[r2SCAN] K2Mo4O13 in P-1: elastic constant (C11) = 39.9 GPa, elastic constant (C12) = 21.7 GPa, elastic constant (C13) = 15.0 GPa, elastic constant (C22) = 67.0 GPa, elastic constant (C23) = 24.7 GPa, elastic constant (C33) = 57.5 GPa
[r2SCAN] YNb₂Mn₉ in No. 12: elastic constant (C11) = 190 GPa, elastic constant (C12) = 27.5 GPa, elastic constant (C13) = 36.2 GPa, elastic constant (C22) = 213 GPa, elastic constant (C23) = 12.0 GPa, elastic constant (C33) = 188 GPa
[r2SCAN+rVV10] C₁₅H₁₂Br₂O in No. 9: elastic constant (C11) = 17.8 GPa, elastic constant (C12) = 9.4 GPa, elastic constant (C13) = 9.8 GPa, elastic constant (C22) = 16.6 GPa, elastic constant (C23) = 6.3 GPa, elastic constant (C33) = 17.9 GPa
[r2SCAN+rVV10 and r2SCAN] Tl3PbCl5 in P41: elastic constant (C11) = 32.9 GPa, elastic constant (C12) = 25.3 GPa, elastic constant (C13) = 19.6 GPa, elastic constant (C33) = 39.3 GPa, elastic constant (C44) = 9.3 GPa, elastic constant (C66) = 11.3 GPa
[r2SCAN+rVV10] PdTe2 in Pnma: elastic constant (C44) = 28.9 GPa, elastic constant (C55) = 33.4 GPa, elastic constant (C66) = 26.8 GPa
[r2SCAN] LaMgZn2Ga2 in P-3m1: elastic constant (C11) = 154 GPa, elastic constant (C12) = 39.2 GPa, elastic constant (C13) = 35.7 GPa, elastic constant (C33) = 111 GPa, elastic constant (C44) = 38.2 GPa, elastic constant (C14) = 8.1 GPa
[r2SCAN] Rb₄BeO₃ in No. 2: elastic constant (C11) = 56.2 GPa, elastic constant (C12) = 20.5 GPa, elastic constant (C13) = 19.7 GPa, elastic constant (C22) = 63.7 GPa, elastic constant (C23) = 22.9 GPa, elastic constant (C33) = 45.5 GPa
[r2SCAN] La₈RuAg₂C in No. 2: elastic constant (C11) = 47.9 GPa, elastic constant (C12) = 26.9 GPa, elastic constant (C13) = 25.0 GPa, elastic constant (C22) = 61.7 GPa, elastic constant (C23) = 29.4 GPa, elastic constant (C33) = 63.7 GPa
[r2SCAN] Ta2Pt3S8 in Pbam: elastic constant (C11) = 40.8 GPa, elastic constant (C12) = 15.7 GPa, elastic constant (C13) = 10.7 GPa, elastic constant (C22) = 56.1 GPa, elastic constant (C23) = 13.6 GPa, elastic constant (C33) = 172 GPa
[r2SCAN] MnAlCr2Se6 in R3: elastic constant (C15) = -8.7 GPa
[r2SCAN+U] NaDyNiWO₆ in No. 4: elastic constant (C44) = 74.4 GPa, elastic constant (C55) = 70.8 GPa, elastic constant (C66) = 79.6 GPa, elastic constant (C15) = 4.7 GPa, elastic constant (C25) = -2.7 GPa, elastic constant (C35) = 11.6 GPa
[r2SCAN] TiCoC in No. 189: elastic constant (C11) = 496 GPa, elastic constant (C12) = 139 GPa, elastic constant (C13) = 183 GPa, elastic constant (C33) = 475 GPa, elastic constant (C44) = 189 GPa
[r2SCAN] Lu₂ZnO₄ in No. 12: elastic constant (C46) = -12.4 GPa
[r2SCAN] La₄CNF₂ in No. 10: elastic constant (C11) = 159 GPa, elastic constant (C12) = 54.7 GPa, elastic constant (C13) = 60.2 GPa, elastic constant (C22) = 160 GPa, elastic constant (C23) = 61.7 GPa, elastic constant (C33) = 106 GPa
[r2SCAN] NdPdZn in P-62m: elastic constant (C11) = 118 GPa, elastic constant (C12) = 64.9 GPa, elastic constant (C13) = 75.4 GPa, elastic constant (C33) = 119 GPa, elastic constant (C44) = 34.8 GPa
[r2SCAN+rVV10] PtC₆N₄H₁₂Cl₂ in No. 2: elastic constant (C44) = 12.9 GPa, elastic constant (C55) = 8.7 GPa, elastic constant (C66) = 12.0 GPa, elastic constant (C14) = -2.7 GPa, elastic constant (C15) = -4.5 GPa, elastic constant (C16) = 3.9 GPa
[r2SCAN] stannite Cu2ZnGeSe4 in I-42m: elastic constant (C11) = 93.0 GPa, elastic constant (C12) = 55.4 GPa, elastic constant (C13) = 55.8 GPa, elastic constant (C33) = 92.9 GPa, elastic constant (C44) = 41.9 GPa, elastic constant (C66) = 41.1 GPa
[r2SCAN+rVV10] Sr₃Bi₂Se₆ in No. 166: elastic constant (C11) = 83.7 GPa, elastic constant (C12) = 23.1 GPa, elastic constant (C13) = 25.0 GPa, elastic constant (C33) = 49.3 GPa, elastic constant (C44) = 27.6 GPa, elastic constant (C14) = -12.3 GPa
[r2SCAN] ScZrRuCu in No. 99: elastic constant (C11) = 227 GPa, elastic constant (C12) = 91.7 GPa, elastic constant (C13) = 90.1 GPa, elastic constant (C33) = 182 GPa, elastic constant (C44) = 51.1 GPa, elastic constant (C66) = 54.8 GPa
[r2SCAN] Ti₆AuGa₅ in No. 71: elastic constant (C44) = 105 GPa, elastic constant (C55) = 77.8 GPa, elastic constant (C66) = 106 GPa
[r2SCAN] LaAuZn in No. 62: elastic constant (C44) = 29.8 GPa, elastic constant (C55) = 14.7 GPa, elastic constant (C66) = 17.0 GPa
[r2SCAN] ScHfAu in No. 99: elastic constant (C11) = 169 GPa, elastic constant (C12) = 68.3 GPa, elastic constant (C13) = 90.3 GPa, elastic constant (C33) = 138 GPa, elastic constant (C44) = 64.7 GPa, elastic constant (C66) = 51.4 GPa
[r2SCAN] AgZn₃InS₅ in No. 1: elastic constant (C44) = 24.5 GPa, elastic constant (C55) = 22.0 GPa, elastic constant (C66) = 21.5 GPa, elastic constant (C14) = 0.2 GPa, elastic constant (C15) = -0.3 GPa, elastic constant (C16) = 0.4 GPa
[r2SCAN] KBePO₄ in No. 33: elastic constant (C44) = 53.6 GPa, elastic constant (C55) = 30.4 GPa, elastic constant (C66) = 49.9 GPa
[r2SCAN] CoRuP₄ in No. 10: elastic constant (C44) = 104 GPa, elastic constant (C55) = 177 GPa, elastic constant (C66) = 186 GPa, elastic constant (C15) = -14.5 GPa, elastic constant (C25) = 1.4 GPa, elastic constant (C35) = 14.2 GPa
[r2SCAN] K₃VO₂(SO₄)₂ in No. 4: elastic constant (C46) = 0.3 GPa
[r2SCAN+rVV10] C15H7FO2 in P-1: elastic constant (C45) = 4.7 GPa, elastic constant (C46) = -1.8 GPa, elastic constant (C56) = -2.0 GPa
[r2SCAN] Ir₄Ga₃Al in No. 123: elastic constant (C11) = 341 GPa, elastic constant (C12) = 193 GPa, elastic constant (C13) = 211 GPa, elastic constant (C33) = 319 GPa, elastic constant (C44) = 86.3 GPa, elastic constant (C66) = 91.9 GPa
[r2SCAN] CuAl2Se4 in I-42m: elastic constant (C11) = 60.5 GPa, elastic constant (C12) = 44.3 GPa, elastic constant (C13) = 28.9 GPa, elastic constant (C33) = 66.8 GPa, elastic constant (C44) = 27.6 GPa, elastic constant (C66) = 28.3 GPa
[r2SCAN] Ti₅RhPt₂ in No. 115: elastic constant (C11) = 316 GPa, elastic constant (C12) = 113 GPa, elastic constant (C13) = 123 GPa, elastic constant (C33) = 356 GPa, elastic constant (C44) = 71.2 GPa, elastic constant (C66) = 62.9 GPa
[r2SCAN] Sc₅MgNi₄ in No. 123: elastic constant (C11) = 155 GPa, elastic constant (C12) = 59.7 GPa, elastic constant (C13) = 62.0 GPa, elastic constant (C33) = 102 GPa, elastic constant (C44) = 49.4 GPa, elastic constant (C66) = 37.2 GPa
[r2SCAN] Rb2Cr2O7 in C2/c: elastic constant (C44) = 6.9 GPa, elastic constant (C55) = 8.9 GPa, elastic constant (C66) = 6.0 GPa, elastic constant (C15) = -5.1 GPa, elastic constant (C25) = -4.0 GPa, elastic constant (C35) = 3.1 GPa